First-principles data

1. PbCu16Cd8Si7Te32 in P-42m: HSEsol conventional cell volume 1766 Å³, number of formula units Z 1, volume per atom 27.60 Å³
2. V3Nb in Cmcm: r2SCAN conventional cell volume (Z = 4) 232.4 Å³